Computed values

At the PET-MAD-S 1.6 (machine-learned potential) level, YRh2GaBC (Fmm2) shows a unit-cell volume of 348.4 Å³, a number of atoms in the cell of 24 and a volume per atom of 14.52 Å³. According to r²SCAN, Al₂GaLa₂Sn (P-6m2) has a unit-cell volume (Z = 1) of 154.5 Å³. According to optPBE-vdW, W2S3Te (Pm) has a unit-cell volume of 126.6 Å³ and a number of formula units Z of 1. According to PET-OMat-S (machine-learned potential), RuCuAl2 (Amm2) has a unit-cell volume of 322.7 Å³, a number of formula units Z of 6 and a volume per atom of 13.45 Å³. According to HSE06+D3, MgCu2-type Al₂La has a unit-cell volume of 508.1 Å³ and a number of atoms in the cell of 24. At the LDA level, KLaO2 (R-3m) shows a unit-cell volume (hexagonal axes, Z = 3) of 210.6 Å³ and a volume per atom of 17.55 Å³. According to r²SCAN, TlSe-type InGaTe2 (I4/mcm) has a unit-cell volume of 494.9 Å³ and a number of atoms in the cell of 16. At the HSE level, PdRuSc₂ (P4/mmm) shows a unit-cell volume (Z = 1) of 68.00 Å³ and a volume per atom of 17.00 Å³.